Al2AuPd8 [No. 12] was studied in r2SCAN, where its elastic constant C46 equals 8.4 GPa.
Within HSE06, SnInSiAs [No. 160] is found to have a theoretical VBM–CBM gap of 0.8 eV.
Cs2Li3I5 [C2/m] (at 4 GPa) was studied in PET-MAD-S 1.6 (machine-learned potential), where its mean atomic volume equals 32 Å³/atom.
Within r2SCAN, MnCr3Al2B4 [Cm] is found to have a longitudinal sound speed in the polycrystalline material of 9.623 km/s, a transverse wave speed c_T in a polycrystalline solid of 6.003 km/s and a Debye temperature Θ_D from the average sound velocity of 940.5 K.
AlHg2CuSe4 [No. 8] (uniaxially strained by +2% along [001]) was studied in SG4, where its strain energy equals 1.291 meV per atom and its uniaxial stress (+ tensile, − compressive) equals 0.803 GPa.
Nb3HfC4 [No. 221] was studied in r2SCAN, where its bulk elastic modulus equals 295 GPa.
Li on Mg's site in MgSnN2 [Pna21] (in equilibrium with the phases into which the crystal would decompose) was studied in r²SCAN with HSE06 band edges (remark: further charges may be stable), where its formation energy ΔE_f with the Fermi level at the center of the bandgap equals 2.06 eV.
An Al substitutional on Sb in Pd6Ge2Sb [No. 157] (1 out of 6) was studied in PBEsol, where its DOS within ~0.4 eV of E_F equals 0.216 states/eV per atom.
PbSn3Si [No. 160] was studied in PBEsol, where its E_f equals 0.2 eV per atom.
Ba4PuN5 [I4] was studied in r2SCAN, where its average Bader volume of Ba equals 25.6 Å^3, its average Bader volume of Pu equals 15.8 Å^3 and its average Bader volume of N equals 16.8 Å^3.
rucklidgeite (PbBi2Te4) [R-3m] was studied in r²SCAN with spin–orbit coupling (remark: The undoped crystal's own electrons and holes change the coefficient by 10 μV/K or more up to 10¹⁹ per cm³ at 300 K, up to 10²⁰ at 600 K and up to 10²⁰ at 900 K, and the second set's often at heavier doping and lower temperature too. Those values hang on the gap, and on giving electrons and holes the same relaxation time. r2SCAN usually makes a gap too narrow. HSE06 gives these bands a gap of 0.11 eV), where its undoped Seebeck coefficient α at 300 K (scattering rate ∝ DOS) equals -130 μV K⁻¹, its undoped Seebeck coefficient α at 600 K (scattering rate ∝ DOS) equals -90 μV K⁻¹ and its undoped Seebeck coefficient α at 900 K (scattering rate ∝ DOS) equals -71 μV K⁻¹.
Am3ScO6 [No. 148] was studied in r2SCAN, where its Am magnetic moment equals 5.39 μ_B.
Within r²SCAN+rVV10, cubic Au(100) on a cubic TbAs(100) substrate is found to have a work of interfacial separation of 1.69 J/m2, a shortest film–substrate distance of 2.65 Å and a contact potential difference of 1.18 eV.
Ni4Co5 [No. 139] was studied in PET-OMat-S (machine-learned potential), where its E_f equals 0.0 eV per atom.
A S substitutional on O paired with a Ti substitutional on Hf in monoclinic HfO2 [No. 14] was studied in HSE06 (remark: S_O–Ti_Hf(+6) may not be converged; the host may rearrange around S_O–Ti_Hf(+6)), where its metastable (+6/+5) charge transition level above the VBM equals 1.74 eV and its metastable (+6/+5) charge transition level below the CBM equals 3.94 eV.
Within HSE06, an O vacancy in bromellite (BeO) (remark: further charges may be stable) is found to have a (+2/+1) charge transition level above the VBM of 3.99 eV, a (+2/+1) charge transition level below the CBM of 5.58 eV, a (+1/0) charge transition level above the VBM of 4.10 eV, a (+1/0) charge transition level below the CBM of 5.48 eV, a (0/-2) charge transition level above the VBM of 8.41 eV and a (0/-2) charge transition level below the CBM of 1.16 eV.
Within r2SCAN, HfCuYS4 [No. 74] is found to have a band gap pressure coefficient of -37.9 meV/GPa, a theoretical band gap volume deformation potential of 2.82 eV, a theoretical volume deformation potential of the minimum direct band gap of 2.82 eV and a K of 74.3 GPa.
Within r2SCAN, Zn4NiSc [No. 187] is found to have a ρλ product along [001] of 10.84 10⁻¹⁶ Ω m².
Within r2SCAN, Sn4AuPd [No. 123] is found to have a Re(ε) at 633 nm of -21 and an imaginary relative permittivity (2nk) at 633 nm of 18.
Within r2SCAN, ZrY6S8 [No. 225] is found to have a magnetic moment per atom of 0.0 Bohr magnetons per atom.
Valence-band holes in ZnCaO2 [No. 152] was studied in HSE06 with spin–orbit coupling (remark: The holes are so heavy that they may hop rather than move in bands, which the calculation assumes), where its largest ratio of power factor to scattering time at 300 K equals 21 ×10¹⁰ W/(m K² s), its largest ratio of power factor to scattering time at 600 K equals 26 ×10¹⁰ W/(m K² s) and its largest ratio of power factor to scattering time at 900 K equals 25 ×10¹⁰ W/(m K² s).
GaZn6 [No. 148] was studied in r2SCAN, where its Zn 3d orbital occupancy per atom equals 10, its zinc 3d band centre (filled states only, Fermi level at zero) equals -7.84 eV, its Ga 4s orbital occupancy per atom equals 1.7, its gallium 4s band centre (filled states only, Fermi level at zero) equals -6.08 eV, its Ga 4p orbital occupancy per atom equals 3.0 and its gallium 4p band centre (filled states only, Fermi level at zero) equals -3.92 eV.
Within r2SCAN, GaIrNiLa2 [No. 129] is found to have a Re(ε) at 633 nm of -1.4 and an imaginary relative permittivity (2nk) at 633 nm of 21.
Within r²SCAN+rVV10, YCaSb [No. 139] is found to have a ⟨q_Bader⟩(Ca) of 1.14 e, a ⟨q_Bader⟩(Y) of 1.31 e and a ⟨q_Bader⟩(Sb) of -2.24 e.
CuPt2Ti2 [No. 127] was studied in r2SCAN, where its Ti-3d N(E_F) per eV per Ti atom equals 0.99, its Pt-5d N(E_F) per eV per Pt atom equals 0.22 and its Cu-3d N(E_F) per eV per Cu atom equals 0.15.
Within LDA, AlCo3Mo2 [No. 123] (remark: doubtful: it includes the strain energy of another functional's geometry) is found to have an energy per atom referenced to the Cmmm structure of -83.23 meV per atom.
NpSr2Na2O6 [No. 12] was studied in r²SCAN+U, where its Np magnetic moment equals 1.06 μ_B.
Sr3RuN3 [Cmcm] was studied in r2SCAN, where its electric field gradient V_zz at Ru equals -6.30 ×10²¹ V/m², its η_Q(Ru) equals 0.14, its magnitude of e²qQ/h at the Ru site equals 70.1 MHz and its highest Ru NQR frequency equals 20.9 MHz.
Within PBEsol, VNbCs2S4 [No. 187] is found to have a bulk elastic modulus of 74 GPa.
Within PET-MAD-S 1.6 (machine-learned potential), In3NAs2 [No. 156] ((10-10) plane strained biaxially by -1%) is found to have a lowest optical phonon frequency at Γ (imaginary shown as negative) of 34.61 cm-1.
Al2CuAu6 [No. 12] ((001) plane strained biaxially by +1.2%) was studied in MACE-MPA-0 (machine-learned potential), where its strain energy equals 1.319 meV per atom and its average of the two in-plane principal stresses (tension taken as positive) equals 1.049 GPa.
Within r2SCAN, SrCaCuP2O8 [No. 2] is found to have a separation of the two highest valence bands in the VBM spin channel of 0.00 eV.